* 2H-tungsten(IV) sulfide [P6₃/mmc, hexagonal], Co in an interstitial position (Coᵢ): hybrid DFT (HSE06) (remark: further charges may be stable) avg. phonon energy (h⁺ capture at q = 0) 42 meV, PL band width W(300 K) for hole capture by the 0 state 0.33 eV